DFT results

Q: What does DFT (PBE) give for Fe4Co intermetallic (R-3m, rhombohedral)?
A: The unit cell volume (hexagonal axes, Z = 3) is 173.3 Å³.